First-principles data

CaO₄Cl₂ (space group Ccce, orthorhombic), two-dimensional structure, 2-layer stack by r²SCAN+D3(BJ) => energy of cleavage 0.33 J m-2
MgNi₃F₈ (space group R-3m, rhombohedral) by r²SCAN+U+rVV10 => mean Ni spin moment together with the spin it induces in its surroundings 2 Bohr magnetons